DFT results

Calculations on monoclinic Mn2CrSe6 (C2/m, no. 12) (at T = 600 K) with r2SCAN+rVV10 yield a median vg of heat-carrying phonons along the κ_max direction of 1.9 km/s and a median relaxation time of heat-carrying phonons along the highest-κ direction of 9.1 ps.
With r2SCAN, we obtain for triclinic Na3LiWO5 (P-1, no. 2) a theoretical minimum direct band gap with spin-orbit coupling of 3.85 eV.
With r2SCAN+rVV10, we obtain for a (0001) slab of rhombohedral In3S4 (R-3m, no. 166) a surface formation energy of 0.14 J m-2.
With r2SCAN, we obtain for monoclinic AgCd(SO4)2 (C2/m, no. 12) a Weiss temperature of -104 K.